First-principles data

r²SCAN gives AgZn₂AlO₄ [I4̄2m, No. 121] a volume of the conventional unit cell (16 atoms) of 193.8 Å³.
r²SCAN gives Sc₆Ta₂C₇ [C2/m, No. 12] a volume of the conventional unit cell (30 atoms) of 387.3 Å³.
r²SCAN predicts that NbTiMo₄ [Cmmm, No. 65] has a unit cell volume (12 atoms) of 192.2 Å³ and a volume per atom of 16.02 Å³.
PET-OMat-S (machine-learned potential) gives WCrO₄ [Immm, No. 71] (remark: doubtful: it relaxed to a cell whose proportions differ from the given one's by over 8%) a volume of the conventional unit cell of 270.8 Å³, a number of atoms in the cell of 24 and a volume per atom of 11.28 Å³.
PET-OMat-S (machine-learned potential) predicts that Nb₂S₅ [C2, No. 5] has a volume of the conventional unit cell of 374.1 Å³, a number of formula units Z of 2 and a volume per atom of 26.72 Å³.
EAM (force field) predicts that PdAu [P6̄m2, No. 187] has a unit cell volume (Z = 1) of 31.80 Å³.
revPBE+D3 predicts that NaAsS₂ [P2₁/c, No. 14] has a unit cell volume of 339.2 Å³ and a number of atoms in the cell of 16.
r²SCAN gives Pb₁₆PtZr₁₂Ti₃O₄₈ [P1, No. 1] a cell volume (Z = 1) of 1132 Å³.
LDA gives HgZn₂S₂Te [P3m1, No. 156] a volume of the unit cell of 141.1 Å³ and a number of formula units Z of 1.
PBE gives GeScSbTe₄ [I4̄m2, No. 119] a unit cell volume of 436.5 Å³ and a number of atoms in the cell of 14.
r²SCAN gives ZnSc₃HfNb₅N₁₀ [C222₁, No. 20] a volume of the unit cell of 860.8 Å³ and a number of formula units Z of 4.
r²SCAN+D3(BJ) predicts that KSnFI₂ [P2₁/m, No. 11] has a volume of the conventional unit cell of 317.8 Å³, a number of atoms in the cell of 10 and a volume per atom of 31.78 Å³.
vdW-DF2 predicts that CaTaVO6 [Cm] has a unit cell volume of 249.6 Å³, a number of formula units Z of 2 and a volume per atom of 13.87 Å³.
SevenNet-0 (machine-learned potential) predicts that Fe₂Si [P4/mmm, No. 123] has a unit cell volume of 64.65 Å³ and a number of formula units Z of 2.
PET-OMAD-S (machine-learned potential) predicts that Hf₂C [P3̄m1, No. 164] has a volume of the conventional unit cell (Z = 1) of 48.51 Å³ and a volume per atom of 16.17 Å³.
optB88-vdW gives Nb5Ge3 [I4/mcm] a unit cell volume of 538.6 Å³ and a number of formula units Z of 4.
r²SCAN+rVV10 predicts that PrOI [P4/nmm, No. 129] has a unit cell volume (6 atoms) of 155.2 Å³.
SevenNet-0+D3(BJ) (machine-learned potential) predicts that Bi₂Te₃ [Cm, No. 8] has a unit cell volume (Z = 2) of 337.5 Å³.
HSE06 gives YPtPdIn [F-43m] a unit cell volume (Z = 4) of 308.6 Å³.
PBEsol predicts that Pd8Ge3Si5 [Cm] has a volume of the conventional unit cell (32 atoms) of 480.9 Å³.
SCAN predicts that diamond-cubic Ge [Fd-3m] has a unit cell volume (8 atoms) of 182.4 Å³ and a volume per atom of 22.79 Å³.
HSE06 gives Hf₄ZnC₂P [P6̄m2, No. 187] a cell volume V of 127.2 Å³ and a number of formula units Z of 1.
PBE gives Ta₂S₅ [I4/mmm, No. 139] a volume of the conventional unit cell of 481.9 Å³ and a number of atoms in the cell of 14.
rev-vdW-DF2 gives AlIBr₄ [C2/c, No. 15] a unit cell volume of 782.9 Å³ and a number of formula units Z of 4.